First-principles data

## CrTiVTe4 (space group Cm)
r²SCAN results
unit cell volume: 355.5 Å³
number of formula units Z: 2
volume per atom: 25.39 Å³

## HfGeN2O (space group Cc)
PET-MAD-S 1.6+D3(BJ) (machine-learned potential) results
unit cell volume: 335.3 Å³
number of atoms in the cell: 20

## RuNi2Cu2Al5 (space group P4/mmm)
GGA-PBEsol results
volume of the unit cell: 125.1 Å³
number of atoms in the cell: 10
volume per atom: 12.51 Å³

## Fe4Co5 (space group I4/mmm)
GGA-PBEsol results
cell volume V: 196.6 Å³
number of formula units Z: 2
volume per atom: 10.92 Å³

## AgPbBrCl2 (space group P21/m)
r2SCAN+rVV10 results
conventional cell volume (10 atoms): 264.8 Å³

## Ba2As (space group I4/mmm)
r²SCAN results
volume of the conventional unit cell: 456.5 Å³
number of formula units Z: 4
volume per atom: 38.04 Å³

## PrGaAl (space group P-6m2)
r²SCAN results
unit-cell volume: 70.83 Å³
number of formula units Z: 1
volume per atom: 23.61 Å³

## ScInN2 (space group R-3m)
GGA-PBEsol results
cell volume (hexagonal axes): 142.3 Å³
number of formula units Z: 3

## ordered Ge0.5Sn2.5C (space group Pmm2)
GGA-PBEsol results
unit cell volume (8 atoms): 179.1 Å³

## Sr2TiWN4 (space group P4mm)
r²SCAN results
conventional cell volume: 119.6 Å³
number of atoms in the cell: 8
volume per atom: 14.95 Å³

## CuSbAs2 (space group I-42d)
r²SCAN results
conventional cell volume (Z = 4): 386.7 Å³

## NaCaSb (space group Pnma)
r²SCAN results
conventional cell volume (12 atoms): 349.0 Å³
volume per atom: 29.08 Å³